Computed values

Calculations on Ba7Mn16P16 (space group P4/mmm) with r2SCAN yield a ρ of 4.71 g/cc, an E_hull (compound itself excluded from the hull) of 14 meV/atom and a cohesion energy of 4.07 eV/atom.
With r²SCAN+rVV10, we obtain for Th2BrCl7 (space group Imm2) a ΔHf of -2.25 eV/atom.
With r2SCAN, we obtain for TiSnS4 (space group C2/m) (remark: doubtful: it includes the strain energy of another functional's geometry) a ΔHf of -0.94 eV/atom.
With PBE, we obtain for SiB5C (space group C2/m) a ρ of 2.52 g/cc, an E_hull (compound itself excluded from the hull) of 98 meV/atom and a cohesion energy of 6.22 eV/atom.